Calculated properties

Task: estimate the DFT-r2SCAN result for BaMgCuAs2 (space group I-4m2, #119).
Answer: mean Bader charge (Ba) 1.36 e, mean Bader charge (Mg) 1.61 e, mean Bader charge (Cu) 0.02 e and mean Bader charge (As) -1.49 e

Task: estimate the DFT-r2SCAN result for Y3ZrO6 (space group R-3, #148).
Answer: calculated band gap 0.2 eV

Task: estimate the DFT-r2SCAN result for VCr (space group Pm-3m, #221).
Answer: net magnetic moment 0.4 μB/atom

Q: What does DFT-r2SCAN give for the (110) surface of CsNdHgSe3 (space group Cmcm)?
A: The surface energy is 0.3 J/m2.

Q: What does DFT-r2SCAN give for CaRhGa (space group P4/nmm)?
A: The unscreened plasma energy of free electrons is 2.34 eV, the least unscreened plasma energy over polarisations is 1.23 eV, the lowest plasmon is 12.00 eV, the plasmonic quality −ε1/ε2 at 633 nm is 0.11, the sunlight absorbed by an opaque piece is 44 % and the daylight through a 10 nm film is 31 %.

Task: estimate the DFT-r2SCAN result for Zn11Sn (space group I41/amd, #141).
Answer: states at the Fermi level 0.21 per eV per atom

Task: estimate the HISS result for Hf2Ru (110) (space group P4/mmm, #123) (4.5 Å thin film) (remark: doubtful: it includes the strain energy of another functional's geometry).
Answer: surface energy 2.1 J/m2

Task: estimate the r2SCAN+rVV10 with HSE06 band edges result for Cr_Zn in Rb2Zn2AsP (space group P-6m2, #187) (on the 1c lattice site with fractional coordinates 1/3, 2/3, 0) (remark: further charges may be stable).
Answer: unpaired electrons (charge 0) 4 and unpaired electrons (charge -1) 5

Task: estimate the r2SCAN+rVV10 shifted to the HSE06 gap result for Y2AgAuS4 (space group P-6m2).
Answer: onset of direct absorption at 1 per μm 3.65 eV, calculated onset above band gap 0.84 eV, onset of direct absorption at 10 per μm 3.73 eV, direct absorption at 589 nm 0.00 per μm and efficiency of an ideal solar cell 0.5 μm thick by direct absorption 0.7 %

Task: estimate the DFT-r2SCAN result for MgIn2SnO6 (space group R3, #146) ([1-100] axis strained uniaxially by +0.5%).
Answer: static dielectric constant 11

Task: estimate the r2SCAN+rVV10 shifted to the HSE06 gap result for C3BiH9 (space group P-1).
Answer: refractive index at long wavelengths 1.83, electronic permittivity 3.37, refractive index at 589 nm 1.89, birefringence at long wavelengths 0.056, birefringence at 589 nm 0.070 and Abbe number 21

Task: estimate the DFT-HSE06 result for Ba3CrO5 (space group I4/mcm, #140).
Answer: calculated band gap 3.2 eV

Q: What does DFT-HSE06 give for CuScSe2 (space group C2/m)?
A: The calculated band gap is 1.4 eV.

Task: estimate the DFT-r2SCAN result for Li2VI3F (space group Immm, #71).
Answer: volume 27 Å³/atom

Task: estimate the DFT-r2SCAN result for LaPd6Au (space group P4/mmm, #123).
Answer: nearest neighbours (Pd–Pd) 2.74 Å, nearest neighbours (La–Pd) 2.84 Å and nearest neighbours (Pd–Au) 2.84 Å

Task: estimate the DFT-r2SCAN result for TiIrSi (space group P-62m, #189).
Answer: states at the Fermi level 0.63 per eV per atom